DFT results

DFT (PBEsol) predicts that orthorhombic Sc2Mg [Cmcm] has a volume of the conventional unit cell (12 atoms) of 275.9 Å³.
DFT (PBEsol) predicts that tetragonal TiAgAl2 [P4mm] has a cell volume V of 64.27 Å³ and a number of atoms in the cell of 4.
PET-OMat-S (machine-learned potential) predicts that tetragonal Sn2Si5C [P-42m] has a volume of the unit cell of 164.3 Å³ and a number of formula units Z of 1.
MACE-MPA-0 (machine-learned potential) predicts that orthorhombic Co2PtNi5 [Cmmm] has a cell volume V (Z = 2) of 186.4 Å³ and a volume per atom of 11.65 Å³.